First-principles data

Formula	Space group	Method	Remark	Result
GaAsO3	R3m	TM	doubtful: the cell isn't fully relaxed	cell volume V (hexagonal axes) 186.7 Å³; number of formula units Z 3; volume per atom 12.45 Å³
CaYCu2Ga4	Amm2	SevenNet-0 (machine-learned potential)	-	cell volume V (Z = 2) 291.3 Å³
SiZr2TiO8	Pmm2	LDA	-	cell volume V (12 atoms) 120.6 Å³
WC-type WN	-	PET-OMAD-S (machine-learned potential)	-	cell volume V 20.21 Å³; number of atoms in the cell 2
Mo2Zr3Si3	P63/mcm	revTPSS	-	cell volume V (Z = 2) 268.2 Å³
ScAu2Al	Fm-3m	r²SCAN+D3(BJ)	-	cell volume V 275.8 Å³; number of formula units Z 4
GaIn6SbAs6	R3m	PET-OMat-S (machine-learned potential)	-	cell volume V (hexagonal axes, 42 atoms) 1248 Å³; volume per atom 29.71 Å³
SnSi7C8	Cm	r2SCAN	-	cell volume V (32 atoms) 351.1 Å³; volume per atom 10.97 Å³
PdRhAs	P4/nmm	PET-OMat-S (machine-learned potential)	-	cell volume V (Z = 2) 95.35 Å³; volume per atom 15.89 Å³
Rh2Ni6V	C2/m	r2SCAN	-	cell volume V (Z = 2) 208.1 Å³; volume per atom 11.56 Å³
Pd2B	Pnnm	BEEF-vdW	-	cell volume V 78.74 Å³; number of formula units Z 2
Mg7CdO8	P3m1	r2SCAN	-	cell volume V 197.0 Å³; number of formula units Z 1
NiCoCs2Cl6	P-3m1	PBE	-	cell volume V 282.3 Å³; number of formula units Z 1
cubic Laves phase Al2Ca	-	r2SCAN	-	cell volume V (Z = 8) 508.2 Å³; volume per atom 21.17 Å³
Nb2CS2	R-3m	r²SCAN+D3	-	cell volume V (hexagonal axes, 15 atoms) 235.8 Å³
Pt2Ti2S5O3	Cm	r2SCAN	-	cell volume V (Z = 2) 372.5 Å³
SnTi2CaO6	P4/mmm	PBEsol	-	cell volume V (Z = 1) 116.3 Å³
AlGa3In2AsP5	P1	GFN1-xTB (tight binding)	-	cell volume V 279.1 Å³; number of atoms in the cell 12
ZrSrO3	Cmcm	PBEsol	-	cell volume V 550.2 Å³; number of formula units Z 8
NaAgS	Cmcm	PET-OMAD-S (machine-learned potential)	-	cell volume V (Z = 4) 246.7 Å³; volume per atom 20.56 Å³
W3TaCN3	Cm	PBEsol	-	cell volume V (16 atoms) 194.9 Å³
Cr2Tl2SiTe6	C2/m	r²SCAN+rVV10	-	cell volume V 651.0 Å³; number of atoms in the cell 22
Be4Ba4Si19	P-43n	r2SCAN	-	cell volume V (Z = 2) 1071 Å³; volume per atom 19.84 Å³
TiCdTeO6	P312	r²SCAN+rVV10	-	cell volume V (Z = 1) 109.5 Å³; volume per atom 12.16 Å³
rutile GeO2	P42/mnm	RPBE	-	cell volume V (Z = 2) 59.96 Å³
PtCu	C2	EAM (force field)	-	cell volume V (Z = 8) 205.0 Å³
Zn2Hg2SnS5	C2221	PBEsol	-	cell volume V (Z = 4) 959.5 Å³; volume per atom 23.99 Å³
CuMnO3F	C2/m	r²SCAN+U+rVV10	-	cell volume V (Z = 4) 226.6 Å³; volume per atom 9.440 Å³
Pb3Sr	Pm-3m	PBE+D3(BJ)	-	cell volume V (4 atoms) 125.8 Å³
Co4FeSiB2	I4/mcm	r2SCAN	-	cell volume V (Z = 4) 305.6 Å³
WNbSi4	P4/mmm	r2SCAN	-	cell volume V 83.88 Å³; number of atoms in the cell 6
UAg2NaS4	I-4m2	r2SCAN	-	cell volume V 330.6 Å³; number of atoms in the cell 16